Calculated properties

r2SCAN predicts that tetragonal Sc5Co4Ga (space group P4/mmm, no. 123) has an energy above hull (E_hull) of 5 meV per atom, an energy of cohesion of 4.58 eV/atom, a density of states at the Fermi level of 0.37 per eV per atom, an unenhanced Sommerfeld coefficient γ of 8.6 mJ/(mol K²) and a crystal density of 5.43 g cm⁻³.
r2SCAN gives tetragonal Sr3RhTi2O9 (space group P4/mmm, no. 123) an energy above hull (E_hull) of 20 meV per atom, an energy of cohesion of 5.96 eV/atom, a density of states at the Fermi level of 0.14 per eV per atom, an unenhanced Sommerfeld coefficient γ of 4.8 mJ/(mol K²) and a crystal density of 5.59 g cm⁻³.